Calculated properties

C7H6ClN3 [P21/c, No. 14] by r²SCAN+rVV10 shifted to the HSE06 gap → RI (long-wavelength limit) 1.84, optical dielectric constant 3.38, optical constant n at 589 nm 1.90, long-wavelength birefringence 0.330, Δn(589 nm) 0.380, Abbe's number 19
S2Ti [P63mc, No. 186] by r²SCAN+rVV10 shifted to the HSE06 gap → RI (long-wavelength limit) 3.66, optical dielectric constant 13.4, optical constant n at 589 nm 4.18, long-wavelength birefringence 1.050, Δn(589 nm) 0.940, direct-transition absorption onset at α = 1 × 10⁴ cm⁻¹ 1.15 eV; vs lab value: S2Ti (P-3m1): refractive index 3.79 (at 589 nm, only one index listed), electronic permittivity 13.7 (in the basal plane, infrared reflectivity)
HoRb2S4Tm [P2/m, No. 10] by r²SCAN+rVV10 shifted to the HSE06 gap → RI (long-wavelength limit) 2.15, optical dielectric constant 4.63, optical constant n at 589 nm 2.25, long-wavelength birefringence 0.081, Δn(589 nm) 0.101, Abbe's number 16
As2BaGa2 [P21/c, No. 14] by r²SCAN+rVV10 shifted to the HSE06 gap → RI (long-wavelength limit) 3.40, optical dielectric constant 11.6, optical constant n at 589 nm 4.54, long-wavelength birefringence 0.225, Δn(589 nm) 0.710, direct-transition absorption onset at α = 1 × 10⁴ cm⁻¹ 1.96 eV
Rb3S4V [Pnma, No. 62] by r²SCAN+rVV10 shifted to the HSE06 gap → RI (long-wavelength limit) 2.11, optical dielectric constant 4.47, optical constant n at 589 nm 2.30, long-wavelength birefringence 0.024, Δn(589 nm) 0.033, direct-transition absorption onset at α = 1 × 10⁴ cm⁻¹ 2.88 eV
C5H4N4S [Ibam] by r²SCAN+rVV10 shifted to the HSE06 gap → RI (long-wavelength limit) 1.96, optical dielectric constant 3.85, optical constant n at 589 nm 2.08, long-wavelength birefringence 0.606, Δn(589 nm) 0.753, Abbe's number 9.5
Na3O5Re [P3121, No. 152] by r²SCAN shifted to the HSE06 gap → RI (long-wavelength limit) 1.91, optical dielectric constant 3.64, optical constant n at 589 nm 1.97, long-wavelength birefringence 0.005, Δn(589 nm) 0.006, Abbe's number 20
C26H20N2O8 [P-1, No. 2] by r²SCAN+rVV10 shifted to the HSE06 gap → RI (long-wavelength limit) 1.81, optical dielectric constant 3.28, optical constant n at 589 nm 1.87, long-wavelength birefringence 0.522, Δn(589 nm) 0.596, Abbe's number 18
Ba2NbO6Tb [I4/m, No. 87] by r²SCAN shifted to the HSE06 gap → RI (long-wavelength limit) 2.06, optical dielectric constant 4.23, optical constant n at 589 nm 2.11, long-wavelength birefringence 0.009, Δn(589 nm) 0.010, Abbe's number 31
Br3Fe [P1, No. 1] by r²SCAN+U+rVV10 shifted to the HSE06 gap → RI (long-wavelength limit) 2.03, optical dielectric constant 4.12, optical constant n at 589 nm 2.23, long-wavelength birefringence 0.190, Δn(589 nm) 0.307, direct-transition absorption onset at α = 1 × 10⁴ cm⁻¹ 2.69 eV
SrBe6ON4 [C2/c] by r²SCAN shifted to the HSE06 gap → RI (long-wavelength limit) 2.00, optical dielectric constant 4.01, optical constant n at 589 nm 2.03, long-wavelength birefringence 0.041, Δn(589 nm) 0.046, Abbe's number 47
ClKO2S [P21, No. 4] by r²SCAN shifted to the HSE06 gap → RI (long-wavelength limit) 1.65, optical dielectric constant 2.73, optical constant n at 589 nm 1.70, long-wavelength birefringence 0.213, Δn(589 nm) 0.256, Abbe's number 20
CsRbCuAs [P21/m] by r²SCAN+rVV10 shifted to the HSE06 gap → RI (long-wavelength limit) 2.49, optical dielectric constant 6.18, optical constant n at 589 nm 2.92, long-wavelength birefringence 0.261, Δn(589 nm) 0.686, direct-transition absorption onset at α = 1 × 10⁴ cm⁻¹ 1.76 eV
BiLaO8V2 [I-4m2, No. 119] by r²SCAN shifted to the HSE06 gap → RI (long-wavelength limit) 2.13, optical dielectric constant 4.56, optical constant n at 589 nm 2.20, long-wavelength birefringence 0.202, Δn(589 nm) 0.225, Abbe's number 23
FrSr2Ta3O10 [P4/mmm] by r²SCAN shifted to the HSE06 gap → RI (long-wavelength limit) 1.97, optical dielectric constant 3.87, optical constant n at 589 nm 2.01, long-wavelength birefringence 0.055, Δn(589 nm) 0.054, Abbe's number 35
Ag2F6Mn [P-3, No. 147] by r²SCAN+U shifted to the HSE06 gap → RI (long-wavelength limit) 1.93, optical dielectric constant 3.72, optical constant n at 589 nm 2.07, long-wavelength birefringence 0.023, Δn(589 nm) 0.036, Abbe's number 6.4